r2SCAN+U+rVV10 run on manganese bromide (MnBr4) [C2/c] finished: net moment = 3.0 μB/formula unit
r²SCAN run on zirconium pyroarsenate [P2_12_12_1] finished: net moment = 0.00 μB/formula unit
HSE run on silver tantalum sulfide (Ag3TaS4) [P-43m] finished: net moment = 0.00 μB/formula unit
HSE run on Ge2TcO6 [Pbcn] finished: net moment = 0.00 μB/formula unit
r2SCAN+rVV10 run on CsTaB2O6 [Cm] finished: net moment = 0.00 μB/formula unit
r²SCAN run on Ni3(O2)4 [R-3] finished: net moment = 1.16 μB/formula unit
mBJ run on strontium iron oxide (SrFe2O6) [P-31m] (remark: not the ground state) finished: net moment = 6.00 μB/formula unit
HSE run on indium manganese gallium fluoride (InMnGaF6) [P312] finished: net moment = 5.00 μB/formula unit